Computed values

At the r2SCAN+D3(BJ) level, fcc Ar (Fm-3m, No. 225) (remark: doubtful) shows a volume of the conventional unit cell of 148.6 Å³ and a number of atoms in the cell of 4.

According to vdW-DF-cx, InCu2 (P-3m1, No. 164) has a conventional cell volume of 46.50 Å³ and a number of formula units Z of 1.